Calculated properties

orthorhombic TiMnAs (Pnma, orthorhombic) by r²SCAN -> energy above hull 0.0 meV/atom, cohesive energy 4.35 eV/atom, states at Fermi level 0.26 per eV per atom, unenhanced Sommerfeld coefficient 1.83 mJ/(mol K²), density 6.74 g/cm³
hexagonal Y₂CTe (P6₃/mmc, hexagonal) by r2SCAN, harmonic, at constant volume -> harmonic heat capacity at 298 K by r2SCAN 91.6 J/(mol K)
orthorhombic Tm₅Si₂Sb₂ (Cmce, orthorhombic) by r²SCAN (remark: 4f levels left out) -> energy above hull 0.0 meV/atom, states at Fermi level 0.58 per eV per atom, unenhanced Sommerfeld coefficient 12.42 mJ/(mol K²), density 8.56 g/cm³, formation energy with spin-orbit coupling -1.042 eV/atom
HfMnAl5 (P4/mmm) by r²SCAN -> energy above hull 66 meV/atom, cohesive energy 4.23 eV/atom, states at Fermi level 0.27 per eV per atom, unenhanced Sommerfeld coefficient 4.48 mJ/(mol K²), density 5.27 g/cm³, formation energy with spin-orbit coupling -0.296 eV/atom
trigonal Ba₆Ir₂Au (P-31m, trigonal) by r²SCAN -> energy above hull 29 meV/atom, cohesive energy 3.66 eV/atom, states at Fermi level 0.56 per eV per atom, unenhanced Sommerfeld coefficient 11.97 mJ/(mol K²), density 5.93 g/cm³, formation energy with spin-orbit coupling -0.298 eV/atom
tetragonal CaMnRuAs₂ (I-4m2, tetragonal) by r²SCAN -> energy above hull 128 meV/atom, cohesive energy 4.17 eV/atom, states at Fermi level 0.47 per eV per atom, unenhanced Sommerfeld coefficient 5.55 mJ/(mol K²), density 6.17 g/cm³
tetragonal Rh₃InGa₂ (P4/mmm, tetragonal) by r²SCAN -> energy above hull 1 meV/atom, cohesive energy 4.73 eV/atom, states at Fermi level 0.27 per eV per atom, unenhanced Sommerfeld coefficient 3.90 mJ/(mol K²), density 10.73 g/cm³
hexagonal Mn₂C (P6₃/mmc, hexagonal) by PBEsol+DMFT -> electronic heat capacity coefficient γ 4.464 mJ/(mol K²)
BaIrAl3 (Imma) by r²SCAN -> energy above hull 6 meV/atom, cohesive energy 4.63 eV/atom, states at Fermi level 0.23 per eV per atom, unenhanced Sommerfeld coefficient 2.65 mJ/(mol K²), density 6.13 g/cm³, formation energy with spin-orbit coupling -0.637 eV/atom
Ag3Sn with Zn on 4 of 18 Ag sites and Sb on 1 of 6 Sn sites by r²SCAN (remark: it fails the test of stability) -> volume change on forming from the elements -4.18 %, heat of formation 0.0404 eV/atom, energy above competing phases 0.062 eV/atom
monoclinic CrTi₇S₂₄ (Cm, monoclinic) by a learned potential, harmonic, on a structure that the potential relaxed and DFT didn't -> ratio of the lowest phonon gap's upper edge to its lower (1 if there is no gap) by a learned potential 1.34, zero-point energy by a learned potential 48.8 meV per atom, vibrational entropy at 298 K by a learned potential 771 J/(mol K)
Ni2SbAs3 (Pm) by r²SCAN -> energy above hull 23 meV/atom, cohesive energy 3.64 eV/atom, states at Fermi level 0.38 per eV per atom, unenhanced Sommerfeld coefficient 5.40 mJ/(mol K²), density 7.36 g/cm³, formation energy with spin-orbit coupling -0.234 eV/atom